Computed values

spin-polarised G₀W₀@HSE06 (with PBE+U's spin-orbit coupling added) predicts that CrO (space group C2/m) (start: HSE06) has a QP band gap E_g (G0W0/HSE06, with SOC) of 3.60 eV, a conduction band edge spin splitting (HSE06+G0W0 with SOC) of 0.00 eV and a separation between the CBM and the lowest empty d state in spin-orbit-corrected one-shot GW starting from HSE06 of 0.19 eV.